First-principles data

La-Ir-Al compound LaIrAl4 [No. 63] by r2SCAN → ε1 at 633 nm -5.2, absorptive part ε2 of the complex permittivity for 633 nm light 18
Hf-Pd-Au compound HfPdAu [No. 107] by r2SCAN → ε1 at 633 nm 11, absorptive part ε2 of the complex permittivity for 633 nm light 7.2
rhodium hydride Rh3H8 [No. 221] by r2SCAN → ε1 at 633 nm -5.7, absorptive part ε2 of the complex permittivity for 633 nm light 11
Hf-Zr compound Hf5Zr [No. 189] by r2SCAN → ε1 at 633 nm 2.6, absorptive part ε2 of the complex permittivity for 633 nm light 29
yttrium silver aluminum silicide Y3AgAl3Si2 [No. 189] by r2SCAN → ε1 at 633 nm 1.4, absorptive part ε2 of the complex permittivity for 633 nm light 23
C15 MgZn2 [No. 227] by r2SCAN → ε1 at 633 nm -27, absorptive part ε2 of the complex permittivity for 633 nm light 43
zirconium platinum germanide Zr2PtGe [No. 11] by r2SCAN → ε1 at 633 nm 2.2, absorptive part ε2 of the complex permittivity for 633 nm light 15
La-Cu-Au-Al compound LaCuAu4Al2 [No. 166] by r2SCAN → ε1 at 633 nm -14, absorptive part ε2 of the complex permittivity for 633 nm light 20
Sr-Pd-Pt compound SrPd9Pt3 [No. 12] by r2SCAN → ε1 at 633 nm -10, absorptive part ε2 of the complex permittivity for 633 nm light 19
Zr2Zn16In [R3m] by r2SCAN → ε1 at 633 nm 7.6, absorptive part ε2 of the complex permittivity for 633 nm light 31
vanadium molybdenum boride V3Mo3B4 [No. 38] by r2SCAN → ε1 at 633 nm 1.1, absorptive part ε2 of the complex permittivity for 633 nm light 29
Sr-La-Pt compound SrLa3Pt8 [No. 160] by r2SCAN → ε1 at 633 nm -5.0, absorptive part ε2 of the complex permittivity for 633 nm light 22
La-Hf-Rh compound LaHfRh2 [No. 63] by r2SCAN → ε1 at 633 nm -0.82, absorptive part ε2 of the complex permittivity for 633 nm light 18
Ni-Ga compound NiGa3 [No. 63] by r2SCAN → ε1 at 633 nm -6.8, absorptive part ε2 of the complex permittivity for 633 nm light 37
Pd8Si2Sb [No. 12] by r2SCAN → ε1 at 633 nm -3.1, absorptive part ε2 of the complex permittivity for 633 nm light 17
Ba2RhBiN [P4/mmm] by r²SCAN+rVV10 → ε1 at 633 nm 2.3, absorptive part ε2 of the complex permittivity for 633 nm light 5.1